First-principles data

Task: estimate the DFT (PBEsol) result for hexagonal LaYO$_{3}$ (P$\bar{6}$m2).
Answer: conventional cell volume (5 atoms) 101.1 Å³ and volume per atom 20.21 Å³

Task: estimate the DFT (r2SCAN) result for monoclinic InB$_{5}$N$_{3}$P$_{3}$ (Cm).
Answer: conventional cell volume 271.5 Å³ and number of formula units Z 2

Q: What does DFT (r2SCAN) give for Pb6S2SeTe3 (C2/m)?
A: The conventional cell volume is 744.6 Å³ and the number of formula units Z is 2.

Q: What does MACE-MPA-0 (machine-learned potential) give for tetragonal TaPdGe (P4/nmm)?
A: The conventional cell volume is 99.67 Å³, the number of formula units Z is 2 and the volume per atom is 16.61 Å³.